crystal & space group & functional & remark & result \\
\hline
Zr₃CrAl₂C₂ & P3m1 & vdW-DF & another spin order may be lower & net magnetic moment 1.51 μB/formula unit \\
Co₂B₂O₃Se₃ & P3̄c1 & r2SCAN+rVV10 & - & magnetic moment per formula unit 0.00 μB \\
ZnAlSbTe & Pmn2₁ & r2SCAN+rVV10 & - & magnetic moment per formula unit 0.00 μB \\
Lu₂BeO₄ & Pnma & r²SCAN & - & magnetic moment per formula unit 0.00 μB \\
TlSr₂MnMoReO₁₂ & C2/c & r²SCAN & - & total spin moment 0.00 μB/formula unit \\
YPd₂Si & Pnma & r²SCAN & - & magnetic moment per formula unit 0.00 μB \\
Cu₃RuO₄ & C2/m & r²SCAN & the magnetic order is undecided & total spin moment 0.00 μB per formula unit \\
VFeCoGe & F4̄3m & GGA-PBEsol & - & magnetic moment 1.95 μB per formula unit \\
CdZn₃Sb₈O₁₆ & P1 & r2SCAN+rVV10 & - & magnetic moment 0.00 μB/formula unit \\
Sc₇Ti₄N₁₂ & P1̄ & r²SCAN & - & total magnetic moment 0.00 μB per formula unit \\
V₆SiB & Pmc2₁ & r²SCAN & - & magnetic moment 0.00 μB per formula unit \\
LiLaGeS₃ & Pnma & r2SCAN+rVV10 & - & magnetic moment 0.00 μB per formula unit \\
CaCu3Ru4O12 & Im-3 & LDA+U & - & total spin moment 0.44 μB per formula unit \\
K₂FeGe₃Se₈ & P2₁ & r2SCAN+D3 & D3 may have made this false; in its own antiferromagnetic order & net magnetic moment 0.00 μB/formula unit \\
HgAs2 & C2/m & r2SCAN+rVV10 & - & total spin moment 0.00 μB/formula unit \\
Rb₂SnO₂ & P1̄ & r2SCAN+rVV10 & - & total magnetic moment 0.00 μB per formula unit \\